Crystal; Space group; Functional; Remark; Result
Zr3Co6Si5; Pmmn; DFT-r2SCAN; -; "energy above hull 28 meV/atom; cohesive energy 5.60 eV/atom; states at Fermi level 0.31 per eV per atom; unenhanced Sommerfeld coefficient 10.2 mJ/(mol K²); density 6.87 g/cm³"
WRuCo4; F-43m; PBEsol+DMFT; -; electronic heat capacity coefficient γ 63.66 mJ/(mol K²)
La4Rh2Au; I-42d; DFT-r2SCAN; -; "energy above hull 8 meV/atom; cohesive energy 5.04 eV/atom; states at Fermi level 0.95 per eV per atom; unenhanced Sommerfeld coefficient 15.68 mJ/(mol K²); density 8.35 g/cm³; formation energy with spin-orbit coupling -0.754 eV/atom"
amorphous Ga61Sn29Hf10 oxide; -; r2SCAN+rVV10; a learned potential made the glass; "vibrational entropy at 300 K 2.30 k_B per atom; zero-point energy 70.2 meV/atom"
LaPtZn4; #51; DFT-r2SCAN; -; "energy above hull 89 meV/atom; cohesive energy 3.09 eV/atom; states at Fermi level 0.53 per eV per atom; unenhanced Sommerfeld coefficient 7.50 mJ/(mol K²); density 8.72 g/cm³; formation energy with spin-orbit coupling -0.497 eV/atom"
Mg2Pd4Sn3; #12; DFT-r2SCAN; -; "energy above hull 22 meV/atom; cohesive energy 3.88 eV/atom; states at Fermi level 0.34 per eV per atom; unenhanced Sommerfeld coefficient 7.29 mJ/(mol K²); density 8.33 g/cm³; formation energy with spin-orbit coupling -0.582 eV/atom"
TaPd2; Immm; r2SCAN, quasi-harmonic to first order, at constant pressure, with the electrons' part, if any; -; heat capacity at constant pressure at 300 K by r2SCAN 74.7 J/(mol K)
MgNi3B2; #181; DFT-r2SCAN; -; "heat capacity at constant pressure at 300 K 122.4 J/(mol K); specific heat at 300 K 0.552 J/(g K); electrons part of heat capacity 1.2 J/(mol K)"
amorphous silicon lanthanum aluminum oxynitride (Si0.76La0.18Al0.06O0.595N0.857); -; r2SCAN+rVV10; a learned potential made the glass; "vibrational entropy at 300 K 1.67 k_B per atom; zero-point energy 98.8 meV/atom"
K2Be2F7; C2/m; DFT-r2SCAN; -; "energy above hull 69 meV/atom; cohesive energy 4.42 eV/atom; states at Fermi level 0.13 per eV per atom; unenhanced Sommerfeld coefficient 3.3 mJ/(mol K²); density 2.54 g/cm³"
a-Se0.71Ge0.16Sb0.13; -; r2SCAN+rVV10; a learned potential made the glass; "vibrational entropy at 300 K 5.09 k_B per atom; zero-point energy 25.9 meV/atom"
ScZrTi2P2; #107; DFT-r2SCAN; -; "energy above hull 8 meV/atom; cohesive energy 5.57 eV/atom; states at Fermi level 0.57 per eV per atom; unenhanced Sommerfeld coefficient 8.04 mJ/(mol K²); density 4.91 g/cm³"
Mn14RuCo; #123; PBEsol+DMFT; -; electronic heat capacity coefficient γ 92.11 mJ/(mol K²)
SrZnCoF6; P-31c; r2SCAN+U; -; "isochoric heat capacity (50 K) 44.1 J/(mol K); isochoric heat capacity (100 K) 103.5 J/(mol K); isochoric heat capacity (200 K) 171.9 J/(mol K); isochoric heat capacity (298 K) 197.1 J/(mol K); isochoric heat capacity (600 K) 216.9 J/(mol K); isochoric heat capacity (1000 K) 221.4 J/(mol K)"
AgAlGeS4; #82; DFT-r2SCAN; -; "isochoric heat capacity (50 K) 44.8 J/(mol K); isochoric heat capacity (100 K) 86.8 J/(mol K); isochoric heat capacity (200 K) 134.4 J/(mol K); isochoric heat capacity (298 K) 153.3 J/(mol K); isochoric heat capacity (600 K) 168.7 J/(mol K); isochoric heat capacity (1000 K) 172.2 J/(mol K)"
Co5Ge3; C2/c; DFT-r2SCAN; -; "energy above hull 77 meV/atom; cohesive energy 4.41 eV/atom; states at Fermi level 0.36 per eV per atom; unenhanced Sommerfeld coefficient 6.72 mJ/(mol K²); density 8.76 g/cm³"
TaV2Ge2; #127; PBEsol+DMFT; -; electronic heat capacity coefficient γ 14.555 mJ/(mol K²)
Sc6Pd5Au; #65; DFT-r2SCAN; -; "energy above hull 4 meV/atom; cohesive energy 4.90 eV/atom; states at Fermi level 0.63 per eV per atom; unenhanced Sommerfeld coefficient 17.8 mJ/(mol K²); density 7.62 g/cm³; formation energy with spin-orbit coupling -0.900 eV/atom"
Y3Ni6Ge2; #229; DFT-r2SCAN; -; "energy above hull 36 meV/atom; cohesive energy 4.93 eV/atom; states at Fermi level 0.30 per eV per atom; unenhanced Sommerfeld coefficient 7.8 mJ/(mol K²); density 7.42 g/cm³"
Cs3AcTh2Te6; #12; r2SCAN+rVV10; -; "energy above hull 32 meV/atom; cohesive energy 4.33 eV/atom; states at Fermi level 0.58 per eV per atom; unenhanced Sommerfeld coefficient 16.3 mJ/(mol K²); density 6.19 g/cm³; formation energy with spin-orbit coupling -1.502 eV/atom"
YPd12B4; #204; DFT-r2SCAN; -; "energy above hull 40 meV/atom; cohesive energy 4.98 eV/atom; states at Fermi level 0.18 per eV per atom; unenhanced Sommerfeld coefficient 7.1 mJ/(mol K²); density 9.68 g/cm³"
Hf2MoSn; #123; DFT-r2SCAN; -; "energy above hull 30 meV/atom; cohesive energy 5.71 eV/atom; states at Fermi level 0.38 per eV per atom; unenhanced Sommerfeld coefficient 3.64 mJ/(mol K²); density 12 g/cm³; formation energy with spin-orbit coupling -0.309 eV/atom"
NbCuSi; Pnma; DFT-r2SCAN; -; "energy above hull 23 meV/atom; cohesive energy 5.50 eV/atom; states at Fermi level 0.11 per eV per atom; unenhanced Sommerfeld coefficient 0.81 mJ/(mol K²); density 7.33 g/cm³"
Hf2Zr3Co2; #12; DFT-r2SCAN; -; "energy above hull 89 meV/atom; cohesive energy 5.75 eV/atom; states at Fermi level 0.97 per eV per atom; unenhanced Sommerfeld coefficient 15.96 mJ/(mol K²); density 9.24 g/cm³; formation energy with spin-orbit coupling -0.150 eV/atom"